We ran r2SCAN on IrCu3Al6 in P3m1 (remark: metallic, and in good metals electrons carry most of the heat) and found that its K/G is 1.53, its speed of longitudinal sound waves is 6.33 km/s, its shear-wave speed cs is 3.74 km/s, its vm is 4.14 km/s, its Debye characteristic temperature is 501 K and its minimum lattice thermal conductivity is 1.3 W/m·K.
We ran r2SCAN on Hf2FeCoRh2Al2 in P-4m2 and found that its resistivity–mean free path product along the worst axis is 37.8 ×10⁻¹⁶ Ω m².
We ran r²SCAN+rVV10 on K2NaSmCl6 in P21/c and found that its average electron effective mass is 14.00 m_0.
When MgPd2Sb in P63/mmc is calculated with r2SCAN, the reflectance at 450 nm is 43 %, the reflectance at 550 nm is 50 %, the reflectance at 633 nm is 50 % and the reflectance at 650 nm is 49 %.